First-principles data

Task: estimate the r2SCAN result for HoOsGa₃ in Pm3̄m.
Answer: cell volume V 258.2 Å³, number of formula units Z 3 and volume per atom 17.21 Å³

Q: What does PET-MAD-S 1.6 (machine-learned potential) give for TiPdSi₂ in P2₁/m?
A: The cell volume (8 atoms) is 119.4 Å³.

Task: estimate the SevenNet-0 (machine-learned potential) result for Al₃InN₄ in Pm3̄m.
Answer: unit cell volume (8 atoms) 79.44 Å³

Q: What does r2SCAN give for monoclinic aluminium niobate?
A: The cell volume (24 atoms) is 282.1 Å³ and the volume per atom is 11.76 Å³.

Task: estimate the PBEsol result for ScAlN2 in Cm.
Answer: conventional cell volume 237.1 Å³ and number of formula units Z 6

Q: What does PET-OMat-S+D3(BJ) (machine-learned potential) give for Ba₄HfO₆ in R3̄c?
A: The cell volume V (hexagonal axes) is 1218 Å³, the number of atoms in the cell is 66 and the volume per atom is 18.45 Å³.

Q: What does CHGNet 0.3.0 (machine-learned potential) give for Nb₂MoO₈ in Cmm2?
A: The unit cell volume is 322.6 Å³, the number of formula units Z is 2 and the volume per atom is 14.66 Å³.

Task: estimate the r2SCAN result for Mg₂CdAsN in P4/mmm.
Answer: unit-cell volume (Z = 1) 81.05 Å³ and volume per atom 16.21 Å³

Task: estimate the CHGNet 0.3.0 (machine-learned potential) result for BaSrTi₂O₆ (BST50) in I4mm.
Answer: volume of the conventional unit cell (20 atoms) 258.7 Å³ and volume per atom 12.94 Å³

Q: What does PBEsol give for Cu2Al5 in I4/mmm?
A: The unit-cell volume (Z = 2) is 204.2 Å³ and the volume per atom is 14.59 Å³.

Q: What does r2SCAN give for Ba3RuO7 in P4/mbm?
A: The unit cell volume (Z = 2) is 343.6 Å³ and the volume per atom is 15.62 Å³.

Task: estimate the PET-OMat-S (machine-learned potential) result for TiAl (titanium aluminide) in P3̄m1.
Answer: cell volume 67.28 Å³, number of formula units Z 2 and volume per atom 16.82 Å³

Task: estimate the r2SCAN result for AlGaSSe₂ in Cc.
Answer: conventional cell volume 485.8 Å³, number of atoms in the cell 20 and volume per atom 24.29 Å³

Task: estimate the r²SCAN+rVV10 result for Cs₂Pb₃Te₃Cl₂ in I4/mmm.
Answer: unit-cell volume 729.6 Å³ and number of atoms in the cell 20

Q: What does PET-OMat-S (machine-learned potential) give for AgCu₂Al₃ in P4/mmm?
A: The conventional cell volume is 86.99 Å³ and the number of formula units Z is 1.

Task: estimate the r2SCAN result for Ag₂CuIn₃ in P3m1.
Answer: volume of the unit cell (Z = 1) 120.8 Å³

Task: estimate the MACE-MPA-0 (machine-learned potential) result for Si2SnGe in Fmm2.
Answer: unit cell volume 415.3 Å³ and number of atoms in the cell 16

Q: What does MACE-MPA-0 (machine-learned potential) give for Ba₂ZrTiO₆ in Fm3̄m?
A: The conventional cell volume (40 atoms) is 568.6 Å³ and the volume per atom is 14.22 Å³.

Q: What does HSE06+D3 give for Ga₂SeS in Pmn2₁?
A: The volume of the unit cell is 375.4 Å³ and the number of atoms in the cell is 16.

Q: What does revPBE give for Ti₄HCl in P2/m?
A: The cell volume V is 88.65 Å³ and the number of formula units Z is 1.

Q: What does PBEsol give for CsGaGeBrCl5 in P1?
A: The unit cell volume (9 atoms) is 291.0 Å³.

Task: estimate the optB88-vdW result for NbSTe in P6₃mc.
Answer: cell volume 145.7 Å³ and number of formula units Z 2

Q: What does r2SCAN give for ZrAl₂Si in I4/mmm?
A: The volume of the unit cell (8 atoms) is 133.3 Å³ and the volume per atom is 16.66 Å³.

Q: What does r2SCAN give for Ba₅Sr in Cmmm?
A: The volume of the conventional unit cell is 779.8 Å³, the number of atoms in the cell is 12 and the volume per atom is 64.98 Å³.

Q: What does rVV10 give for TcOF₄ in C2/c?
A: The unit cell volume is 1335 Å³ and the number of formula units Z is 16.

Task: estimate the mBEEF result for IrAu₇ in Fm3̄m.
Answer: volume of the conventional unit cell (32 atoms) 526.0 Å³

Q: What does PET-OMat-S (machine-learned potential) give for HfZrS4 in R-3m?
A: The unit-cell volume (hexagonal axes) is 348.0 Å³ and the number of formula units Z is 3.

Task: estimate the PBE result for fluorite-type lutetium dihydride in Fm3̄m.
Answer: cell volume V 126.2 Å³ and number of atoms in the cell 12

Q: What does r²SCAN+D4 give for BPH3F5 in Cm?
A: The unit cell volume (Z = 2) is 213.2 Å³ and the volume per atom is 10.66 Å³.

Task: estimate the r²SCAN+rVV10 result for CsBaI₃ in Pnma.
Answer: unit cell volume 952.2 Å³ and number of formula units Z 4

Task: estimate the mBEEF result for NbPd₂ in C2/m.
Answer: cell volume 91.78 Å³ and number of formula units Z 2

Q: What does HSE06 give for AgMnF₃ in Pm3̄m?
A: The unit cell volume (5 atoms) is 71.80 Å³ and the volume per atom is 14.36 Å³.